Calculated properties

Crystal, Space group, Theory, Result
UNb2O6, No. 12, r²SCAN+U, mean Bader charge (U) 2.70 e; mean Bader charge (Nb) 2.43 e; mean Bader charge (O) -1.26 e
MnPt2Au6, No. 12, r²SCAN, mean Bader charge (Mn) 1.13 e; mean Bader charge (Pt) -0.28 e; mean Bader charge (Au) -0.09 e
Ca3Ni2In5, P4/mbm, r²SCAN, mean Bader charge (Ca) 1.34 e; mean Bader charge (Ni) -0.72 e; mean Bader charge (In) -0.52 e
Hf2Ga3, No. 43, r²SCAN, mean Bader charge (Hf) 1.27 e; mean Bader charge (Ga) -0.85 e
NaVWO6, No. 8, r²SCAN, mean Bader charge (Na) 0.90 e; mean Bader charge (V) 2.29 e; mean Bader charge (W) 3.07 e; mean Bader charge (O) -1.04 e
double perovskite Sr2CaWO6, No. 14, r²SCAN, mean Bader charge (Sr) 1.63 e; mean Bader charge (Ca) 1.57 e; mean Bader charge (W) 3.14 e; mean Bader charge (O) -1.33 e
La2Ni4Ge3P, No. 99, r²SCAN, mean Bader charge (La) 1.54 e; mean Bader charge (Ni) -0.23 e; mean Bader charge (Ge) -0.43 e; mean Bader charge (P) -0.87 e
TlDyP2Se6, No. 4, r²SCAN+rVV10, mean Bader charge (Tl) 0.60 e; mean Bader charge (Dy) 1.89 e; mean Bader charge (P) 0.42 e; mean Bader charge (Se) -0.55 e